Q: What does PBEsol+DMFT at 600 K give for titanium(III) oxyfluoride in P4/mmm, No. 123 (double counting: following, kelvin: 600)?
A: The magnetic-ion character at the poorer band edge in DMFT, set to 0 if gapless or if a wide band determines the gap is 0.0 %.